Calculated properties

Within r2SCAN+U, ZnMn3TeO10 in #102 is found to have a unit cell volume (30 atoms) of 298.2 Å³ and a volume per atom of 9.940 Å³.

Within DFT (r2SCAN), Ni2Si3 in #194 is found to have a unit cell volume of 128.2 Å³ and a number of atoms in the cell of 10.

AgZnF3 in #221 was studied in DFT (LDA), where its unit cell volume equals 59.19 Å³ and its number of formula units Z equals 1.

Within DFT (r2SCAN), bcc In is found to have a unit cell volume (2 atoms) of 53.32 Å³.

Within DFT (r2SCAN), Sn5GeSi2 in #121 is found to have a unit cell volume of 471.5 Å³ and a number of formula units Z of 2.

Pd13Be11Zn2 in #65 was studied in DFT-PBEsol, where its unit cell volume equals 593.3 Å³, its number of formula units Z equals 2 and its volume per atom equals 11.41 Å³.

Within HSEsol, Cd8Si8Sb15P in C2 is found to have a unit cell volume of 1836 Å³, a number of formula units Z of 2 and a volume per atom of 28.69 Å³.

Mn2O2(BO3) in #63 was studied in hybrid DFT (HSE06), where its unit cell volume equals 311.4 Å³, its number of atoms in the cell equals 32 and its volume per atom equals 9.730 Å³.

Within DFT (r2SCAN), FeRuRhGe in F-43m is found to have a unit cell volume (16 atoms) of 215.7 Å³ and a volume per atom of 13.48 Å³.

Co7NiSi16 in #225 was studied in DFT (r2SCAN), where its unit cell volume equals 1202 Å³ and its number of atoms in the cell equals 96.

Within DFT (r2SCAN), Hf5ZrCo6 in Immm is found to have a unit cell volume of 384.7 Å³ and a number of formula units Z of 2.

ferroelectric RbH2PO4 was studied in DFT (r2SCAN), where its unit cell volume (64 atoms) equals 851.2 Å³.

HfSnS2Te2 in #156 was studied in r2SCAN+rVV10, where its unit cell volume (6 atoms) equals 161.6 Å³.

Within DFT-PBEsol, CsS in #71 is found to have a unit cell volume (8 atoms) of 326.2 Å³ and a volume per atom of 40.78 Å³.

LiCrO2 in #12 was studied in PET-OMat-S+D3(BJ) (machine-learned potential), where its unit cell volume (8 atoms) equals 71.11 Å³.

Within r2SCAN+rVV10, Cs3Na2Cl5 in P-4m2 is found to have a unit cell volume of 318.8 Å³ and a number of atoms in the cell of 10.

Within r2SCAN+U, ZnNiCoScO5 in #156 is found to have a unit cell volume (9 atoms) of 96.30 Å³ and a volume per atom of 10.70 Å³.

Within DFT (r2SCAN), Nb4AlGeC2 in #187 is found to have a unit cell volume of 115.7 Å³ and a number of atoms in the cell of 8.

NiCu2Zn6 in #164 was studied in DFT (r2SCAN), where its unit cell volume equals 114.7 Å³ and its number of formula units Z equals 1.

Within DFT (r2SCAN), Bi2GaS4I in #12 is found to have a unit cell volume of 432.3 Å³ and a number of formula units Z of 2.

Within DFT (LDA), Y4BNS2 in #10 is found to have a unit cell volume (8 atoms) of 143.7 Å³ and a volume per atom of 17.97 Å³.

CdMnSn in #129 was studied in HSEsol (remark: not the ground state), where its unit cell volume (6 atoms) equals 128.7 Å³.

Within HISS, Ti3Se in Cmcm is found to have a unit cell volume of 254.8 Å³ and a number of atoms in the cell of 16.

ScVH2 in Pmmm was studied in DFT-PBE, where its unit cell volume (4 atoms) equals 41.67 Å³ and its volume per atom equals 10.42 Å³.

Within HISS, Pt5InGe in #123 is found to have a unit cell volume of 112.5 Å³ and a number of formula units Z of 1.

YSc2AlN4 in #65 was studied in DFT (r2SCAN), where its unit cell volume equals 183.2 Å³ and its number of atoms in the cell equals 16.

CuP4 in #14 was studied in r2SCAN+D3(BJ)-ATM, where its unit cell volume equals 165.2 Å³, its number of formula units Z equals 2 and its volume per atom equals 16.52 Å³.

Ga3AlO6 in #8 was studied in PET-OMat-S (machine-learned potential), where its unit cell volume equals 214.1 Å³ and its number of formula units Z equals 2.

MgZn3S2Se2 in #156 was studied in PET-OMat-S (machine-learned potential), where its unit cell volume equals 181.1 Å³ and its number of atoms in the cell equals 8.

VFeSb in F-43m was studied in DFT (r2SCAN), where its unit cell volume equals 200.9 Å³ and its number of formula units Z equals 4.

La4Zn3 in #148 was studied in HISS, where its unit cell volume (hexagonal axes) equals 1190 Å³, its number of atoms in the cell equals 42 and its volume per atom equals 28.33 Å³.

Na2MnSnS4 in #82 was studied in hybrid DFT (HSE06), where its unit cell volume equals 415.4 Å³ and its number of atoms in the cell equals 16.